Crystal  Symmetry  System  Functional  Remark  Surface energy σ [J/m^2]
(001)-oriented Y2Be2MnSi2O10 surface  P2_1/c, #14  -  r2SCAN+U  -  1.22
(110)-oriented Y4AgAl3 surface  P4/mmm, #123  7.5 Å film  r2SCAN+SOC  doubtful: it includes the strain energy of another functional's geometry  1.18
(010)-oriented LaY2RhPd2Sn3 surface  Amm2, #38  6.5 Å film  PBEsol  -  1.40
(01-11)-oriented Ba23ZnSb8(BO3)8 surface  P3m1, #156  -  r2SCAN  may be polar  0.64
(111)-oriented La3Ir2O10 surface  C2/m, #12  -  r2SCAN  -  0.89
(001)-oriented AuAgSn2 surface  P2_1/m, #11  21.1 Å film  PBEsol  -  0.55
(010)-oriented Ca(BrO3)2 surface  Fdd2, #43  -  r2SCAN  -  0.31
(101)-oriented AgTi2NbTe6 surface  C2/m, #12  -  r2SCAN  -  0.20